| Crystal | Symmetry | System | Functional | Remark | Result |
|---|---|---|---|---|---|
| RaSbO2Cl | #63 | - | r²SCAN | - | c-axis electron effective mass 0.49 m_e; m_e* along a 0.95 m_e; electron effective mass along b 2.1 m_e |
| Np2KCs3Te6 | #12 | - | r2SCAN+rVV10 | - | mean Bader effective charge Q_B of Cs 0.76 e; mean Bader effective charge Q_B of K 0.78 e; mean Bader effective charge Q_B of Np 1.74 e; mean Bader effective charge Q_B of Te -1.09 e |
| Rh9V2Mg | #123 | - | r²SCAN | - | electron occupation of the 3d subshell per vanadium atom 3.7; band center ε_3d − E_F of occupied V states -2.34 eV; electron occupation of the 4d subshell per rhodium atom 8.2; band center ε_4d − E_F of occupied Rh states -2.90 eV |
| IrAsS5 | #4 | - | the learned potential PET-MAD, at its own relaxed structure and not DFT's | - | equilibrium volume predicted by a machine-learned interatomic potential 21.94 A^3/atom; MLIP formation energy (MLIP-relaxed structures) -0.219 eV/atom; machine-learned force field energy above the hull of competing phases at MLFF-optimised geometries 80 meV per atom |
| junction between Ga0.1875Al0.8125As and Al0.375In0.625P grown on Al0.375In0.625P(001) | - | - | HSE06 + SOC | - | conduction-band edge of the second layer above that of the first layer 0.104 eV; valence-band edge of the first layer above that of the second layer 0.256 eV; theoretical E_g(first layer) 1.882 eV; theoretical E_g(second layer) 2.241 eV |
| ZnInGa3 | I4mm | - | r²SCAN | - | absolute value of the nuclear quadrupole coupling constant of indium 65.9 MHz; highest nuclear quadrupole resonance frequency of indium 11.0 MHz |
| R-3c IrF3(10-14) on Fd-3m Ge(110) | - | - | r2SCAN+rVV10 | - | work of separation W_sep 2.99 J m-2; shortest nearest-neighbor distance across the interface 1.91 Å; dipole potential step across the interface 2.95 eV |
| FrCuAmS3 | Cmcm | - | r2SCAN+rVV10 | - | largest local spin moment inside an integration sphere 5.57 μ_B; altermagnetic stabilisation energy, min E_other − min E_AM -138 meV per magnetic atom |
| CaLa5S8 | I-4 | - | r²SCAN | the crystal is unstable | energy released on reaction with solid magnesium 0.66 eV per Mg atom |
| IrZn | P-6m2 | 193Ir Mössbauer spectrum | r²SCAN | - | Ir isomer shift δ (vs. Ir metal) -0.42 mm/s |
| Rh4HfCa2As3 | #115 | - | r²SCAN | - | G 50.5 GPa; Young's modulus E 134 GPa; Poisson ratio (ν) 0.33; D_calc 8.14 g/cm³; bulk modulus of elasticity 132 GPa; elastic anisotropy (universal index) 0.28 |
| In4Au2Sr3 | #12 | - | r²SCAN | - | Sr 4d PDOS at E_F (states/eV/Sr atom) 0.42; Au 5d PDOS at E_F (states/eV/Au atom) 0.073; In 5s PDOS at E_F (states/eV/In atom) 0.028; In 5p PDOS at E_F (states/eV/In atom) 0.59 |
| CuHg2InS4 | Pmn21 | - | r²SCAN | - | G 19.8 GPa; Young's modulus E 53.9 GPa; Poisson ratio (ν) 0.36; D_calc 6.24 g/cm³; bulk modulus of elasticity 64.2 GPa; elastic anisotropy (universal index) 0.30 |
| RhNi2W | #119 | - | r²SCAN | - | 400–700 nm absorption cross section per volume of a sphere in water in the small-particle limit 6.4 μm²/μm³; 700–1350 nm absorption cross section per volume of a sphere in water in the small-particle limit 2.9 μm²/μm³ |
| KSmS2 | R-3m | at 300 K | r2SCAN+rVV10 | - | κ_ph 4.7 W/(m·K); isotopically pure lattice thermal conductivity 4.8 W/(m·K); lattice thermal conductivity κ_L for 100 nm grains 3.3 W/(m·K); lattice contribution to the thermal diffusivity 3.2 mm²/s; ρc_v 1.46 MJ/(m³ K); anharmonic phonon linewidth as a percentage of phonon frequency (weighted by heat capacity) 1.4 |
| TaPt9In2 | P4/mmm | - | r²SCAN | - | ε_2^inter(0.5 eV) 22; ε_2^inter(0.75 eV) 31; ε_2^inter(1 eV) 33; ε_2^inter(1.25 eV) 33; ε_2^inter(1.5 eV) 40; ε_2^inter(2 eV) 40 |
| SnAlLa2 | #38 | - | MACE-MPA-0 (machine-learned potential) | - | softest optical mode frequency at q = 0 (negative if unstable) 75.10 cm-1 |
| Mg3CdSe4 | P-43m | - | r2SCAN+rVV10 | - | phonon contribution to the Helmholtz free energy (T = 50 K) 32 meV per atom; phonon contribution to the Helmholtz free energy (T = 100 K) 27 meV per atom; phonon contribution to the Helmholtz free energy (T = 200 K) 6 meV per atom; phonon contribution to the Helmholtz free energy (T = 298 K) -25 meV per atom; phonon contribution to the Helmholtz free energy (T = 600 K) -163 meV per atom; phonon contribution to the Helmholtz free energy (T = 1000 K) -405 meV per atom |
| Ga5Ba2Ge3 | #115 | - | r²SCAN | - | electron occupation of the 4s subshell per germanium atom 1.4; band center ε_4s − E_F of occupied Ge states -8.66 eV; electron occupation of the 4p subshell per germanium atom 2.9; band center ε_4p − E_F of occupied Ge states -3.63 eV |
| Ga2SrP2 | #10 | - | r²SCAN | - | single-crystal elastic constant C46 6.5 GPa |
| InZn7Cu5 | #44 | - | r²SCAN | - | bandwidth of hyperbolic dispersion 0.00 eV; average imaginary part of the interband relative permittivity (800–2500 nm) 91 |
| Fe4ZrGe2 | #58 | - | r²SCAN | - | N(E_F) 0.43 per eV per atom |
| ZnLa2BaO5 | #140 | Ba-site vacancy, Δμ at the growth limit of lowest defect ΔH_f | r2SCAN with HSE06 band edges | further charges may be stable | formation energy in the +2 charge state with the Fermi level at the valence band maximum 3.39 eV; formation energy in the 0 charge state with the Fermi level at the valence band maximum 4.17 eV; formation energy in the -1 charge state with the Fermi level at the valence band maximum 4.32 eV; formation energy in the -2 charge state with the Fermi level at the valence band maximum 4.94 eV |
| Au5In2Sn | I4/mmm | - | PET-OMat-S (machine-learned potential) | - | ΔH_f -0.09 eV/atom |
| AlGa3N4(010) [wurtzite (11-20)] on cubic ZnS(100) | - | - | r2SCAN+rVV10 | - | work of separation W_sep 1.63 J m-2; shortest nearest-neighbor distance across the interface 1.92 Å; dipole potential step across the interface 0.565 eV |
| vacancy-ordered double perovskite PtCs2Cl6(111) | - | top layer Cs, then 3 Cl | r2SCAN+rVV10 | - | γ_surf 0.18 J m-2 |
| MgS | P63mc | - | r²SCAN | - | electron occupation of the 3p subshell per sulfur atom 5.5; occupied S 3p band centre relative to the VBM -1.27 eV |
| Mo2Se3S | P3m1 | at 300 K | r2SCAN+rVV10 | - | κ_ph 39 W/(m·K); isotopically pure lattice thermal conductivity 43 W/(m·K); lattice thermal conductivity κ_L for 100 nm grains 16 W/(m·K); lattice contribution to the thermal diffusivity 21 mm²/s; ρc_v 1.86 MJ/(m³ K); anharmonic phonon linewidth as a percentage of phonon frequency (weighted by heat capacity) 0.27 |
| TiN(001) on AlF3(01−12) (rhombohedral trifluoride structure) | - | - | r2SCAN+rVV10 | - | interfacial separation 2.10 Å |
| AgAsSe2 | #166 | holes in the valence band | HSE06 + SOC | - | thermopower S with 1e+18 carriers/cm³ at 900 K -32 μV K⁻¹; thermopower S with 1e+19 carriers/cm³ at 900 K 73 μV K⁻¹; thermopower S with 1e+20 carriers/cm³ at 900 K 307 μV K⁻¹; thermopower S with 1e+21 carriers/cm³ at 900 K 149 μV K⁻¹ |
| Zn2CuSeO6 | #15 | - | r²SCAN | - | electron m* at 8° relative to [10−1] 0.29 m_e; electron effective mass along b 0.35 m_e; conduction-band effective mass at 21° from the normal to the (001) plane 0.43 m_e |
| Hg2CuKCl8 | #2 | - | r2SCAN+rVV10 | - | distance to the convex hull 62 meV per atom; E_coh per atom 2.40 eV/atom; D_calc 3.95 g/cm³; ΔE_f with SOC -0.975 eV/atom |